Computed values

DFT-r2SCAN run on Rb2CuClF3 (Aea2) finished: formation energy relative to the convex hull = 36 meV/atom, E_coh = 3.63 eV per atom, ρ_calc = 3.75 g/cc
r²SCAN+rVV10 run on C12H14N2O5 (P-1) finished: atomic volume = 9 Å3/atom
r²SCAN with HSE06 band edges run on TiZn3/InGaP2(001) interface (remark: this method failed its lab check) finished: n-SBH = 0.70 eV, p-SBH = 1.03 eV
DFT-r2SCAN run on CuGeSiP3 (Cm) finished: Vzz(Cu) = 3.22 ×10²¹ V/m², asymmetry parameter of the electric field gradient at Cu = 0.47, magnitude of the Cu quadrupole coupling constant = 17.1 MHz, highest zero-field quadrupole resonance frequency of the Cu nuclei = 8.88 MHz, Vzz(Ge) = -4.59 ×10²¹ V/m², asymmetry parameter of the electric field gradient at Ge = 0.06
DFT-r2SCAN run on TiWB3 (Cmcm) finished: net spin moment = 0.0 μB/atom
DFT-PBEsol run on Li2LaAlO4 (I-42m), +2.4% biaxial strain in the (110) plane, other dimensions held finished: strain energy Es = 9.642 meV/atom, average in-plane normal stress (+ tensile, − compressive) = 5.449 GPa
r²SCAN with spin–orbit coupling run on BaSr3Sn2 (Pmc21), holes (remark: The undoped crystal's own electrons and holes change the coefficient by 10 μV/K or more up to 10¹⁹ per cm³ at 600 K and up to 10²⁰ at 900 K, and the second set's often at heavier doping and lower temperature too. Those values, of which some even have their sign reversed, hang on the gap, and on giving electrons and holes the same relaxation time. r2SCAN usually makes a gap too narrow) finished: Seebeck coefficient at 600 K and a carrier concentration of 1e+18 cm⁻³ = 133 μV/K, Seebeck coefficient at 600 K and a carrier concentration of 1e+19 cm⁻³ = 390 μV/K, Seebeck coefficient at 600 K and a carrier concentration of 1e+20 cm⁻³ = 214 μV/K, Seebeck coefficient at 600 K and a carrier concentration of 1e+21 cm⁻³ = 69 μV/K
r²SCAN+rVV10 run on LiCaBi (Pnma) finished: phonon cutoff frequency = 361 cm-1, ⟨ωph⟩ = 175 cm-1, Debye temperature ΘD based on the mean phonon frequency ⟨ω⟩ = 335 K, maximum phonon gap = 57 cm-1, ZPE = 32.5 meV/atom, cV(298 K) = 0.271 J/g·K